DFT results

Y3SnSe2 (P-3m1) | r2SCAN meta-GGA | volume of the conventional unit cell 157.4 Å³ | number of atoms in the cell 6 | volume per atom 26.23 Å³
orthorhombic CuTiSbS4 (Pnma, #62) | r2SCAN+rVV10 | volume of the conventional unit cell (Z = 4) 559.2 Å³
rock-salt YN (Fm-3m) | BEEF-vdW | volume of the conventional unit cell (Z = 4) 118.6 Å³
tetragonal Ta3Co2Sb2 (I4/mmm, #139) | r2SCAN meta-GGA | volume of the conventional unit cell 268.1 Å³ | number of atoms in the cell 14
tetragonal NbIn (I41/amd, #141) | PET-MAD-S 1.6 (machine-learned potential) | volume of the conventional unit cell (8 atoms) 157.6 Å³
BaCaMg10 (Pmmm) | r2SCAN meta-GGA | volume of the conventional unit cell (12 atoms) 335.3 Å³ | volume per atom 27.94 Å³
tetragonal Ta3N (I4/mmm, #139) | r2SCAN meta-GGA | volume of the conventional unit cell 117.5 Å³ | number of formula units Z 2
trigonal SnGeS3Se (P3m1, #156) | PET-MAD-S 1.6+D3(BJ) (machine-learned potential) | volume of the conventional unit cell (6 atoms) 132.6 Å³
orthorhombic BaZnPbGa2 (Imm2, #44) | PBEsol+D3(BJ) | volume of the conventional unit cell 232.4 Å³ | number of formula units Z 2
tetragonal Y5In (P4/mmm, #123) | optB88-vdW | volume of the conventional unit cell 180.0 Å³ | number of atoms in the cell 6 | volume per atom 30.00 Å³
tetragonal antimony (P4/mmm, #123) | DFT-LDA | volume of the conventional unit cell (1 atom) 27.90 Å³
MgCd2Zn2Te5 (C2/m) | MACE-MPA-0 (machine-learned potential) | volume of the conventional unit cell 534.2 Å³ | number of atoms in the cell 20
monoclinic Li3NiCoMnO6 (C2, #5) | MS2 | volume of the conventional unit cell (Z = 2) 198.7 Å³
hexagonal YIrAl (P-62m, #189) | r2SCAN meta-GGA | volume of the conventional unit cell 171.8 Å³ | number of atoms in the cell 9
PtTeBr (P42/mmc) | r2SCAN+rVV10 | volume of the conventional unit cell 322.4 Å³ | number of formula units Z 4 | volume per atom 26.87 Å³
La4YSe5 (I4/m) | r2SCAN+rVV10 | volume of the conventional unit cell 544.0 Å³ | number of formula units Z 2 | volume per atom 27.20 Å³